AuGeSb (F-43m, cubic)
functional: PET-OMat-S (machine-learned potential)
cell volume (12 atoms): 288.7 Å³

ordered Cd0.5Mg0.25Zn0.25S0.75Te0.25 (Pm, monoclinic)
functional: DFT (PBEsol)
cell volume (8 atoms): 199.3 Å³